DFT results

At the HSE06 level, the (V_Ge + Si_Ge) complex in diamond-cubic germanium shows an acceptor ionization energy (0/-) of 0.20 eV, an acceptor level (0/-) below Ec of 0.55 eV, a double acceptor level (-/2-) above Ev of 0.34 eV, a double acceptor level (-/2-) below Ec of 0.40 eV, a triple acceptor level (2-/3-) above Ev of 0.55 eV and a triple acceptor level (2-/3-) below Ec of 0.19 eV.